crystal  symmetry  method  remark  net magnetic moment [μB per formula unit]
Ca2As  I4/mmm  GGA-PBE  -  0.00
KBi2ScO6  R3  r²SCAN  -  0.00
Hf6YN9  R-3  r2SCANh  -  0.00
CsCuF4  P4/nmm  r²SCAN  -  0.00
Nb4Ta6O22BrF3  P1  r2SCAN+D4  -  0.00
RuSrBa2S6  I4/m  mBEEF  -  0.00
Co10Mn4CrSi5  R-3m  r²SCAN  -  24.0
Cr4InCuS8  F-43m  r²SCAN  -  0.00
LuCl3  C2/m  rev-vdW-DF2  -  0.00
RbCs2I3  P-3m1  HSEsol  -  0.00
NaYSi2O8H4  I-4  r2SCAN+rVV10  -  0.00
SnAl4Sb2Te  I-4  r2SCAN+rVV10  -  0.00
SrMnCoAs2  I-4m2  LDA  other calculations of this phase find no net moment  0.82
Co2GaGe  Fm-3m  GGA-PBEsol  -  1.21
Sn2CoMgO6  R3  HSE06  another spin order may be lower  3.0
FeLaCsO3  P6_3/mmc  r2SCAN+U  -  0.00